With r2SCAN with HSE06 band edges, we obtain for In on Ga's site in luzonite-type InGa3P4 (P-43m) (in the growth that favours it most) an E_form at the VBM (q = 0) of 0.05 eV.
Calculations on antisite K on the La sublattice in LaKS₂ (R3̄m) (defect formation energy minimized over growth conditions) with r2SCAN+rVV10 with HSE06 band edges yield an E_form at the VBM (q = 0) of 2.59 eV, an E_form at the VBM (q = -1) of 2.89 eV and an E_form at the VBM (q = -2) of 4.03 eV.
Calculations on Ba-site Y in Ba₂Ge (Pnma) (4c site at fractional coordinates (0.15, 0.25, 0.58), growth optimized for forming this defect) with r2SCAN with HSE06 band edges (remark: further charges may be stable) yield an E_form at the VBM (q = +1) of -0.15 eV and an E_form at the VBM (q = 0) of 0.15 eV.
With r2SCAN+rVV10 with HSE06 band edges, we obtain for Sn-site Nd in SnTiO₃ (P2₁/m) (defect formation energy minimized over growth conditions) (remark: further charges may be stable) an E_form at the VBM (q = 0) of 1.90 eV.
With r2SCAN+rVV10 with HSE06 band edges, we obtain for Cd-site Ni in zinc-blende CdSe (defect formation energy minimized over growth conditions) an E_form at the VBM (q = +2) of 1.24 eV, an E_form at the VBM (q = +1) of 0.51 eV, an E_form at the VBM (q = 0) of 0.66 eV and an E_form at the VBM (q = -1) of 2.36 eV.
Calculations on Ag-site Nd in Mo₁₀Ag₆O₃₃ (P1̄) (Wyckoff 2i, x = 0.16, y = 0.48, z = 0.21, at equilibrium with the decomposition phases) with r2SCAN with HSE06 band edges (remark: further charges may be stable) yield an E_form at the VBM (q = +2) of -2.79 eV and an E_form at the VBM (q = +1) of -0.67 eV.
With r2SCAN with HSE06 band edges, we obtain for Zr on Y's site in YAl7N8 (Cm) (in the growth that favours it most) (remark: further charges may be stable) an E_form at the VBM (q = +1) of -3.19 eV, an E_form at the VBM (q = 0) of 0.87 eV and an E_form at the VBM (q = -1) of 6.15 eV.
Calculations on Cu-site Mg in CuBSe₂ (Pna2₁) (defect formation energy minimized over growth conditions) with r2SCAN with HSE06 band edges yield an E_form at the VBM (q = +1) of 0.68 eV, an E_form at the VBM (q = 0) of 3.07 eV and an E_form at the VBM (q = -1) of 4.71 eV.
Calculations on Sb vacancy in CdInSbTe (R3m) (in the growth that favours it most) with r2SCAN+rVV10 with HSE06 band edges (remark: further charges may be stable) yield an E_form at the VBM (q = -3) of 4.51 eV.
Calculations on Cl on O's site in InO (I4/mmm) (in the growth that favours it most) with r2SCAN with HSE06 band edges yield an E_form at the VBM (q = 0) of 1.89 eV and an E_form at the VBM (q = -1) of 3.65 eV.
Calculations on antisite N on the In sublattice in ordered In₀.₅Al₀.₅N (I4̄2d) (at the chemical potentials of the host's decomposition phases) with r2SCAN with HSE06 band edges yield an E_form at the VBM (q = +2) of 4.93 eV, an E_form at the VBM (q = +1) of 5.72 eV, an E_form at the VBM (q = 0) of 7.26 eV, an E_form at the VBM (q = -1) of 9.50 eV and an E_form at the VBM (q = -2) of 13.00 eV.
With r2SCAN with HSE06 band edges, we obtain for Mg-site Al in Ga₄MgO₇ (C2/c) (defect formation energy minimized over growth conditions) an E_form at the VBM (q = +1) of -3.17 eV, an E_form at the VBM (q = 0) of 1.30 eV and an E_form at the VBM (q = -1) of 6.12 eV.
Calculations on Si vacancy in Be2GeSiAs4 (I-4) (in the growth that favours it most) with r2SCAN with HSE06 band edges yield an E_form at the VBM (q = +2) of 1.98 eV, an E_form at the VBM (q = +1) of 1.84 eV, an E_form at the VBM (q = 0) of 1.96 eV, an E_form at the VBM (q = -1) of 3.82 eV, an E_form at the VBM (q = -2) of 4.82 eV and an E_form at the VBM (q = -3) of 6.17 eV.
Calculations on a H monovacancy in heidornite (Na₂Ca₃B₅O₁₈S₂H₂Cl) (defect formation energy minimized over growth conditions) with r2SCAN with HSE06 band edges yield an E_form at the VBM (q = +1) of -0.17 eV, an E_form at the VBM (q = 0) of 1.93 eV and an E_form at the VBM (q = -1) of 4.49 eV.
Calculations on O-site Cl in LaV₂O₉I (Pbcm) (Wyckoff position 4d (0.48, 1.0, 0.25), chemical potentials set by the host's decomposition products) with r2SCAN with HSE06 band edges (remark: further charges may be stable) yield an E_form at the VBM (q = +1) of 0.33 eV.
With r2SCAN+rVV10 with HSE06 band edges, we obtain for a Br monovacancy in ordered Cs₀.₄Rb₀.₆Br (C2/m) (Wyckoff 2d, x = 0, y = 0.5, z = 0.5, most favourable chemical potentials for this defect) an E_form at the VBM (q = +1) of -4.54 eV, an E_form at the VBM (q = 0) of 0.08 eV and an E_form at the VBM (q = -1) of 5.31 eV.